Calculated properties

[r²SCAN with HSE06 band edges] orthorhombic Ca3AlP3 (calcium aluminum phosphide) (space group Pnma, #62), interstitial Al: unpaired electrons (charge +3) = 0.00, unpaired electrons (charge +2) = 1, unpaired electrons (charge +1) = 0.00
[r²SCAN with HSE06 band edges] Ruddlesden-Popper Ba2ZrO4 (space group I4/mmm, #139), K atom occupying a Ba lattice site: unpaired electrons (charge +1) = 0.00, unpaired electrons (charge 0) = 1, unpaired electrons (charge -1) = 0.00